{"compound": "magnesium telluride (MgTe)", "space_group": "Fm3̄m", "method": "r2SCAN+rVV10", "C11 [GPa]": 100, "C12 [GPa]": 27.5, "C44 [GPa]": 34.6}